Computed values

r²SCAN gives Rb2ReF6 in Fm-3m a conventional cell volume (36 atoms) of 647.3 Å³. PET-OMat-S (machine-learned potential) predicts that RuPt₂ intermetallic in Immm has a conventional cell volume of 89.65 Å³ and a number of atoms in the cell of 6. PET-OMat-S (machine-learned potential) gives Al₃AsInSb₃ in Cm a conventional cell volume of 476.9 Å³ and a number of atoms in the cell of 16. PET-MAD-S 1.6 (machine-learned potential) predicts that CaSn4 in I4/mmm has a conventional cell volume (10 atoms) of 301.0 Å³. r²SCAN predicts that Ce₂Cu₂LaPd₂Si₄ in Immm has a conventional cell volume (22 atoms) of 428.3 Å³. PET-OMat-S (machine-learned potential) gives AsCe₂GaSb₄ in I4mm a conventional cell volume (16 atoms) of 400.2 Å³. r2SCAN+rVV10 predicts that In₄Te₃ (indium telluride) in Pnnm has a conventional cell volume (Z = 4) of 903.6 Å³. r²SCAN gives AgInS₂ (silver indium sulfide) in R3̄m a conventional cell volume (hexagonal axes, 12 atoms) of 239.3 Å³.